Computed values

Q: What does LDA give for CuNiTi (space group No. 107)?
A: The unit cell volume is 72.14 Å³ and the number of formula units Z is 2.

Q: What does rev-vdW-DF2 give for InLa2Sn (space group No. 123)?
A: The unit cell volume (4 atoms) is 119.5 Å³ and the volume per atom is 29.88 Å³.

Task: estimate the PBEsol result for Co2HfNiO6 (space group No. 146).
Answer: unit-cell volume (hexagonal axes, 30 atoms) 285.4 Å³

Task: estimate the PET-OMat-S (machine-learned potential) result for AsCa2Ni3 (space group No. 166).
Answer: cell volume (hexagonal axes, 18 atoms) 290.3 Å³ and volume per atom 16.13 Å³

Task: estimate the PBEsol result for tetragonal As2BaNi2 (space group No. 139).
Answer: unit-cell volume 194.4 Å³, number of formula units Z 2 and volume per atom 19.44 Å³

Q: What does r²SCAN give for thio-LISICON Li4GeS4?
A: The cell volume (36 atoms) is 671.8 Å³.

Q: What does r²SCAN give for CuNaO (space group No. 139)?
A: The unit cell volume (24 atoms) is 357.1 Å³ and the volume per atom is 14.88 Å³.

Q: What does LDA give for Ga4LaRhSi2 (space group No. 123)?
A: The volume of the unit cell (Z = 1) is 141.0 Å³ and the volume per atom is 17.63 Å³.